Simulation summary

compound, space group, theory, mean Bader basin volume (Mg) [Å³], mean Bader basin volume (Sc) [Å³], mean Bader basin volume (Pa) [Å³], mean Bader basin volume (N) [Å³]
Mg2ScPaN4, P2/m, r2SCAN, 5.2, 8.9, 15.5, 15.9